{"compound": "MoCrNi", "space_group": "Imma", "method": "PET-OMat-S (machine-learned potential)", "conventional cell volume [Å³]": 151.0, "number of formula units Z": 4}
{"compound": "In₂SiTe", "space_group": "I4̄2d", "method": "r2SCAN+rVV10", "volume of the unit cell [Å³]": 504.5, "number of formula units Z": 4}
{"compound": "VSbP", "space_group": "Pmma", "method": "r2SCAN+rVV10", "volume of the unit cell (Z = 6) [Å³]": 341.1}
{"compound": "TiTaPt₂AlCu₃", "space_group": "Pmm2", "method": "MACE-MPA-0 (machine-learned potential)", "conventional cell volume [Å³]": 116.2, "number of atoms in the cell": 8}